AlRuO3 (aluminum ruthenium oxide) (C2/m) by r2SCAN meta-GGA (remark: the magnetic order is undecided) -> total magnetic moment 0.00 μB/formula unit